Computed values

compound & space group & case & method & remark & result \\
\hline
CoSbP & No. 14 & p-type transport & r²SCAN + spin-orbit coupling & The undoped crystal's own electrons and holes change the coefficient by 10 μV/K or more up to 10¹⁸ per cm³ at 300 K, up to 10¹⁹ at 600 K and up to 10²⁰ at 900 K, and the second set's often at heavier doping and lower temperature too. Those values hang on the gap, and on giving electrons and holes the same relaxation time. r2SCAN usually makes a gap too narrow. HSE06 gives these bands a gap of 0.28 eV & highest power factor normalised by the relaxation time at 300 K 7.7 ×10¹⁰ W/(m K² s); highest power factor normalised by the relaxation time at 600 K 26 ×10¹⁰ W/(m K² s); highest power factor normalised by the relaxation time at 900 K 52 ×10¹⁰ W/(m K² s) \\
double perovskite ScCa2SbO6 & - & conduction-band electrons & HSE06 + spin-orbit coupling & - & highest power factor normalised by the relaxation time at 300 K 8.9 ×10¹⁰ W/(m K² s); highest power factor normalised by the relaxation time at 600 K 28 ×10¹⁰ W/(m K² s); highest power factor normalised by the relaxation time at 900 K 50 ×10¹⁰ W/(m K² s) \\
ThAs2 & Pnma & holes & HSE06 + spin-orbit coupling & - & highest power factor normalised by the relaxation time at 300 K 7.6 ×10¹⁰ W/(m K² s); highest power factor normalised by the relaxation time at 600 K 18 ×10¹⁰ W/(m K² s); highest power factor normalised by the relaxation time at 900 K 26 ×10¹⁰ W/(m K² s) \\
BiAgK2 & No. 63 & conduction-band electrons & r²SCAN + spin-orbit coupling & The undoped crystal's own electrons and holes change the coefficient by 10 μV/K or more up to 10¹⁸ per cm³ at 900 K, and the second set's often at heavier doping and lower temperature too. Those values hang on the gap, and on giving electrons and holes the same relaxation time. r2SCAN usually makes a gap too narrow. HSE06 gives these bands a gap of 1.12 eV & maximum power factor divided by relaxation time at 300 K with a Seebeck coefficient magnitude of at least 100 μV/K 2.4 ×10¹⁰ W/(m K² s); maximum power factor divided by relaxation time at 600 K with a Seebeck coefficient magnitude of at least 100 μV/K 15 ×10¹⁰ W/(m K² s) \\
ordered Sn0.875Ge0.125O2 & No. 71 & p-type transport & HSE06 + spin-orbit coupling & - & highest power factor normalised by the relaxation time at 300 K 4.7 ×10¹⁰ W/(m K² s); highest power factor normalised by the relaxation time at 600 K 11 ×10¹⁰ W/(m K² s); highest power factor normalised by the relaxation time at 900 K 14 ×10¹⁰ W/(m K² s) \\
ordered Sn0.5Ge0.5Te & No. 6 & conduction-band electrons & HSE06 + spin-orbit coupling & - & maximum power factor divided by relaxation time at 300 K with a Seebeck coefficient magnitude of at least 100 μV/K 2.0 ×10¹⁰ W/(m K² s); maximum power factor divided by relaxation time at 600 K with a Seebeck coefficient magnitude of at least 100 μV/K 40 ×10¹⁰ W/(m K² s) \\
Sr2CaSe3 & P-3m1 & holes & r²SCAN + spin-orbit coupling & - & highest power factor normalised by the relaxation time at 300 K 6.1 ×10¹⁰ W/(m K² s); highest power factor normalised by the relaxation time at 600 K 15 ×10¹⁰ W/(m K² s) \\
SbAsS3 & Pnma & electrons & r²SCAN + spin-orbit coupling & - & highest power factor normalised by the relaxation time at 300 K 13 ×10¹⁰ W/(m K² s); highest power factor normalised by the relaxation time at 600 K 38 ×10¹⁰ W/(m K² s); highest power factor normalised by the relaxation time at 900 K 57 ×10¹⁰ W/(m K² s) \\
alpha-TiNI & Pmmn & electrons & HSE06 + spin-orbit coupling & - & highest power factor normalised by the relaxation time at 300 K 6.1 ×10¹⁰ W/(m K² s); highest power factor normalised by the relaxation time at 600 K 11 ×10¹⁰ W/(m K² s); highest power factor normalised by the relaxation time at 900 K 16 ×10¹⁰ W/(m K² s) \\
HfZrO4 & I41md & electrons & HSE06 + spin-orbit coupling & - & highest power factor normalised by the relaxation time at 300 K 45 ×10¹⁰ W/(m K² s); highest power factor normalised by the relaxation time at 600 K 91 ×10¹⁰ W/(m K² s); highest power factor normalised by the relaxation time at 900 K 110 ×10¹⁰ W/(m K² s) \\
spinel Al2CdS4 & - & conduction-band electrons & HSE06 + spin-orbit coupling & - & highest power factor normalised by the relaxation time at 300 K 8.2 ×10¹⁰ W/(m K² s); highest power factor normalised by the relaxation time at 600 K 27 ×10¹⁰ W/(m K² s); highest power factor normalised by the relaxation time at 900 K 52 ×10¹⁰ W/(m K² s) \\
ZrNa2Se3 & No. 12 & p-type transport & r²SCAN + spin-orbit coupling & - & highest power factor normalised by the relaxation time at 300 K 5.2 ×10¹⁰ W/(m K² s); highest power factor normalised by the relaxation time at 600 K 18 ×10¹⁰ W/(m K² s); highest power factor normalised by the relaxation time at 900 K 30 ×10¹⁰ W/(m K² s) \\
RuFeP4 & No. 10 & p-type transport & r²SCAN + spin-orbit coupling & The undoped crystal's own electrons and holes change the coefficient by 10 μV/K or more up to 10¹⁹ per cm³ at 600 K and up to 10²⁰ at 900 K, and the second set's often at heavier doping and lower temperature too. Those values hang on the gap, and on giving electrons and holes the same relaxation time. r2SCAN usually makes a gap too narrow. HSE06 gives these bands a gap of 1.11 eV & highest power factor normalised by the relaxation time at 300 K 20 ×10¹⁰ W/(m K² s); highest power factor normalised by the relaxation time at 600 K 51 ×10¹⁰ W/(m K² s); highest power factor normalised by the relaxation time at 900 K 72 ×10¹⁰ W/(m K² s) \\
Sc2SeS2 & Immm & holes & r²SCAN + spin-orbit coupling & - & highest power factor normalised by the relaxation time at 300 K 11 ×10¹⁰ W/(m K² s); highest power factor normalised by the relaxation time at 600 K 33 ×10¹⁰ W/(m K² s); highest power factor normalised by the relaxation time at 900 K 53 ×10¹⁰ W/(m K² s) \\
Ag2GeTe3 & No. 9 & conduction-band electrons & r²SCAN + spin-orbit coupling & The undoped crystal's own electrons and holes change the coefficient by 10 μV/K or more up to 10¹⁸ per cm³ at 300 K, up to 10¹⁹ at 600 K and up to 10²⁰ at 900 K, and the second set's often at heavier doping and lower temperature too. Those values hang on the gap, and on giving electrons and holes the same relaxation time. r2SCAN usually makes a gap too narrow. HSE06 gives these bands a gap of 0.27 eV & highest power factor normalised by the relaxation time at 300 K 7.4 ×10¹⁰ W/(m K² s); highest power factor normalised by the relaxation time at 600 K 19 ×10¹⁰ W/(m K² s); highest power factor normalised by the relaxation time at 900 K 25 ×10¹⁰ W/(m K² s) \\
ZnBeSe2 & Pna21 & holes & HSE06 + spin-orbit coupling & - & highest power factor normalised by the relaxation time at 300 K 5.3 ×10¹⁰ W/(m K² s); highest power factor normalised by the relaxation time at 600 K 16 ×10¹⁰ W/(m K² s); highest power factor normalised by the relaxation time at 900 K 30 ×10¹⁰ W/(m K² s) \\
SnCdAg2Te2Se2 & No. 42 & conduction-band electrons & HSE06 + spin-orbit coupling & - & highest power factor normalised by the relaxation time at 300 K 1.8 ×10¹⁰ W/(m K² s); highest power factor normalised by the relaxation time at 600 K 6.6 ×10¹⁰ W/(m K² s); highest power factor normalised by the relaxation time at 900 K 14 ×10¹⁰ W/(m K² s) \\
Sc2O5Se & No. 14 & conduction-band electrons & r²SCAN + spin-orbit coupling & - & highest power factor normalised by the relaxation time at 300 K 6.9 ×10¹⁰ W/(m K² s); highest power factor normalised by the relaxation time at 600 K 11 ×10¹⁰ W/(m K² s); highest power factor normalised by the relaxation time at 900 K 13 ×10¹⁰ W/(m K² s) \\
ZnTi(SO4)3 & R3c & holes & HSE06 + spin-orbit coupling & The holes are so heavy that they may hop rather than move in bands, which the calculation assumes & highest power factor normalised by the relaxation time at 300 K 5.2 ×10¹⁰ W/(m K² s); highest power factor normalised by the relaxation time at 600 K 5.8 ×10¹⁰ W/(m K² s); highest power factor normalised by the relaxation time at 900 K 5.6 ×10¹⁰ W/(m K² s) \\
BaSrS2 & R-3m & electrons & HSE06 + spin-orbit coupling & - & highest power factor normalised by the relaxation time at 300 K 10 ×10¹⁰ W/(m K² s); highest power factor normalised by the relaxation time at 600 K 29 ×10¹⁰ W/(m K² s); highest power factor normalised by the relaxation time at 900 K 52 ×10¹⁰ W/(m K² s) \\
MgAlO5P & No. 14 & p-type transport & r²SCAN + spin-orbit coupling & The holes are so heavy that they may hop rather than move in bands, which the calculation assumes & highest power factor normalised by the relaxation time at 300 K 9.5 ×10¹⁰ W/(m K² s); highest power factor normalised by the relaxation time at 900 K 14 ×10¹⁰ W/(m K² s) \\
Bi2DyO4Cl & No. 123 & conduction-band electrons & r²SCAN + spin-orbit coupling & - & highest power factor normalised by the relaxation time at 300 K 2.4 ×10¹⁰ W/(m K² s); highest power factor normalised by the relaxation time at 600 K 6.6 ×10¹⁰ W/(m K² s); highest power factor normalised by the relaxation time at 900 K 12 ×10¹⁰ W/(m K² s) \\
Ge3Te2Se & No. 156 & conduction-band electrons & r²SCAN + spin-orbit coupling & The undoped crystal's own electrons and holes change the coefficient by 10 μV/K or more up to 10¹⁸ per cm³ at 600 K and up to 10¹⁹ at 900 K, and the second set's often at heavier doping and lower temperature too. Those values hang on the gap, and on giving electrons and holes the same relaxation time. r2SCAN usually makes a gap too narrow. HSE06 gives these bands a gap of 0.57 eV & highest power factor normalised by the relaxation time at 600 K 140 ×10¹⁰ W/(m K² s) \\
ordered Mg0.125Zn0.875O & No. 156 & p-type transport & r²SCAN + spin-orbit coupling & - & highest power factor normalised by the relaxation time at 300 K 13 ×10¹⁰ W/(m K² s); highest power factor normalised by the relaxation time at 600 K 36 ×10¹⁰ W/(m K² s); highest power factor normalised by the relaxation time at 900 K 52 ×10¹⁰ W/(m K² s) \\
CaSr2BaSb2O & No. 107 & conduction-band electrons & HSE06 + spin-orbit coupling & - & highest power factor normalised by the relaxation time at 300 K 2.7 ×10¹⁰ W/(m K² s); highest power factor normalised by the relaxation time at 600 K 7.2 ×10¹⁰ W/(m K² s); highest power factor normalised by the relaxation time at 900 K 12 ×10¹⁰ W/(m K² s) \\
Sr3SnSe4 & P4/mmm & electrons & r²SCAN + spin-orbit coupling & The undoped crystal's own electrons and holes change the coefficient by 10 μV/K or more up to 10¹⁸ per cm³ at 900 K, and the second set's often at heavier doping and lower temperature too. Those values hang on the gap, and on giving electrons and holes the same relaxation time. r2SCAN usually makes a gap too narrow. HSE06 gives these bands a gap of 0.96 eV & maximum power factor divided by relaxation time at 600 K with a Seebeck coefficient magnitude of at least 100 μV/K 16 ×10¹⁰ W/(m K² s); maximum power factor divided by relaxation time at 900 K with a Seebeck coefficient magnitude of at least 100 μV/K 28 ×10¹⁰ W/(m K² s) \\
cubic K2CsSb & - & conduction-band electrons & HSE06 + spin-orbit coupling & - & maximum power factor divided by relaxation time at 300 K with a Seebeck coefficient magnitude of at least 100 μV/K 1.7 ×10¹⁰ W/(m K² s); maximum power factor divided by relaxation time at 600 K with a Seebeck coefficient magnitude of at least 100 μV/K 23 ×10¹⁰ W/(m K² s) \\
CaC2 & No. 139 & conduction-band electrons & HSE06 + spin-orbit coupling & - & highest power factor normalised by the relaxation time at 300 K 7.2 ×10¹⁰ W/(m K² s); highest power factor normalised by the relaxation time at 600 K 20 ×10¹⁰ W/(m K² s); highest power factor normalised by the relaxation time at 900 K 37 ×10¹⁰ W/(m K² s) \\
orthorhombic InLiS2 & - & p-type transport & HSE06 + spin-orbit coupling & - & maximum power factor divided by relaxation time at 300 K with a Seebeck coefficient magnitude of at least 100 μV/K 11 ×10¹⁰ W/(m K² s) \\
Rb2PtTe2 & Immm & electrons & r²SCAN + spin-orbit coupling & The undoped crystal's own electrons and holes change the coefficient by 10 μV/K or more up to 10¹⁸ per cm³ at 900 K, and the second set's often at heavier doping and lower temperature too. Those values hang on the gap, and on giving electrons and holes the same relaxation time. r2SCAN usually makes a gap too narrow. HSE06 gives these bands a gap of 1.57 eV & highest power factor normalised by the relaxation time at 300 K 21 ×10¹⁰ W/(m K² s); highest power factor normalised by the relaxation time at 600 K 43 ×10¹⁰ W/(m K² s); highest power factor normalised by the relaxation time at 900 K 63 ×10¹⁰ W/(m K² s) \\
Li2PdF6 & P42/mnm & holes & r²SCAN + spin-orbit coupling & The holes are so heavy that they may hop rather than move in bands, which the calculation assumes & highest power factor normalised by the relaxation time at 300 K 10 ×10¹⁰ W/(m K² s); highest power factor normalised by the relaxation time at 600 K 9.0 ×10¹⁰ W/(m K² s); highest power factor normalised by the relaxation time at 900 K 7.5 ×10¹⁰ W/(m K² s) \\
pseudocubic Si3P4 & No. 215 & conduction-band electrons & HSE06 + spin-orbit coupling & - & maximum power factor divided by relaxation time at 600 K with a Seebeck coefficient magnitude of at least 100 μV/K 26 ×10¹⁰ W/(m K² s) \\